Calculated properties

Q: What does r2SCAN give for Ga6Ba5 [P-6m2, #187] (in the Ba5Al6 lattice)?
A: The elastic constant C33 is 40.40 GPa, the elastic constant C44 is 16.22 GPa, the Poisson's ratio (Hill average) is 0.212, the longitudinal speed of sound in a polycrystal is 2.972 km/s, the transverse speed of sound in a polycrystal is 1.797 km/s and the elastic Debye temperature is 185.1 K.

Q: What does PBEsol give for HfTiIr2Ag2Ga2 [P-4m2]?
A: The elastic constant C33 is 195.8 GPa, the elastic constant C44 is 60.91 GPa, the Poisson's ratio (Hill average) is 0.428, the longitudinal speed of sound in a polycrystal is 4.136 km/s, the transverse speed of sound in a polycrystal is 1.471 km/s and the elastic Debye temperature is 199.0 K.

Q: What does PBEsol give for PbScIO6 [P312, #149] (in the GaPbIO6 lattice)?
A: The elastic constant C33 is 126.6 GPa, the elastic constant C44 is 44.28 GPa, the Poisson's ratio (Hill average) is 0.362, the longitudinal speed of sound in a polycrystal is 5.150 km/s, the transverse speed of sound in a polycrystal is 2.396 km/s and the elastic Debye temperature is 334.5 K.

Q: What does PBEsol give for Nb4W3Mo2 [P-3m1]?
A: The elastic constant C33 is 353.1 GPa, the elastic constant C44 is 117.3 GPa, the Poisson's ratio (Hill average) is 0.323, the longitudinal speed of sound in a polycrystal is 5.495 km/s, the transverse speed of sound in a polycrystal is 2.809 km/s and the elastic Debye temperature is 369.3 K.

Task: estimate the PBEsol+D3 result for NaGeAs [P3m1, #156].
Answer: elastic constant C33 52.33 GPa, elastic constant C44 16.97 GPa, Poisson's ratio (Hill average) 0.240, longitudinal speed of sound in a polycrystal 4.137 km/s, transverse speed of sound in a polycrystal 2.419 km/s and elastic Debye temperature 281.8 K

Q: What does HSE06 give for Pb5Pt2 [R-3m, #166]?
A: The elastic constant C33 is 76.64 GPa, the elastic constant C44 is 26.80 GPa, the Poisson's ratio (Hill average) is 0.370, the longitudinal speed of sound in a polycrystal is 2.700 km/s, the transverse speed of sound in a polycrystal is 1.225 km/s and the elastic Debye temperature is 137.5 K.

Q: What does PBEsol give for GaPdLaN [P4/nmm, #129]?
A: The elastic constant C33 is 227.2 GPa, the elastic constant C44 is 61.15 GPa, the Poisson's ratio (Hill average) is 0.321, the longitudinal speed of sound in a polycrystal is 4.917 km/s, the transverse speed of sound in a polycrystal is 2.525 km/s and the elastic Debye temperature is 326.5 K.

Task: estimate the PBEsol result for Al4InN2As3 [I-4m2, #119].
Answer: elastic constant C33 101.4 GPa, elastic constant C44 44.90 GPa, Poisson's ratio (Hill average) 0.341, Vickers hardness (empirical estimate) 5.129 GPa, longitudinal speed of sound in a polycrystal 5.594 km/s and transverse speed of sound in a polycrystal 2.749 km/s

Task: estimate the PBEsol result for CdNaI3 [R-3, #148].
Answer: elastic constant C33 25.94 GPa, elastic constant C44 6.53 GPa, Poisson's ratio (Hill average) 0.355, longitudinal speed of sound in a polycrystal 2.398 km/s, transverse speed of sound in a polycrystal 1.138 km/s and elastic Debye temperature 115.8 K

Task: estimate the PBEsol result for Ga2HgPdLa [I-4m2, #119].
Answer: elastic constant C33 132.3 GPa, elastic constant C44 39.58 GPa, Poisson's ratio (Hill average) 0.352, longitudinal speed of sound in a polycrystal 3.774 km/s, transverse speed of sound in a polycrystal 1.806 km/s and elastic Debye temperature 221.3 K

Task: estimate the vdW-DF3-opt2 result for cubic perovskite barium titanium oxide.
Answer: elastic constant C33 310 GPa, elastic constant C44 126 GPa and elastic constant C66 126 GPa
Experiment gives BaTiO3 (Pm-3m) a C44 of 119 GPa (cubic).

Q: What does PBEsol give for BiKSTe [R3m, #160]?
A: The elastic constant C33 is 49.58 GPa, the elastic constant C44 is 20.27 GPa, the Poisson's ratio (Hill average) is 0.263, the longitudinal speed of sound in a polycrystal is 3.264 km/s, the transverse speed of sound in a polycrystal is 1.852 km/s and the elastic Debye temperature is 195.2 K.

Task: estimate the AM05 result for A15 niobium stannide [Pm-3n, #223].
Answer: elastic constant C33 235 GPa, elastic constant C44 36.8 GPa and elastic constant C66 36.8 GPa
Measurements on it find a C44 of 40.8 GPa (A15).

Task: estimate the PBEsol result for Hf3MoRu2 [P4/mmm].
Answer: elastic constant C33 338.1 GPa, elastic constant C44 81.40 GPa, Poisson's ratio (Hill average) 0.308, longitudinal speed of sound in a polycrystal 4.808 km/s, transverse speed of sound in a polycrystal 2.532 km/s and elastic Debye temperature 328.4 K

Task: estimate the B3LYP result for EuF2 [Fm-3m].
Answer: elastic constant C33 117 GPa, elastic constant C44 28.8 GPa and elastic constant C66 28.8 GPa
Experiment gives it a C44 of 29.9 GPa (fluorite, single crystal, 300 K, ultrasonic).

Q: What does HSEsol+SOC give for Cs2ZnF4 [I4/mmm]?
A: The elastic constant C33 is 50.03 GPa, the elastic constant C44 is 9.65 GPa, the Poisson's ratio (Hill average) is 0.307, the longitudinal speed of sound in a polycrystal is 3.273 km/s, the transverse speed of sound in a polycrystal is 1.729 km/s and the elastic Debye temperature is 218.2 K.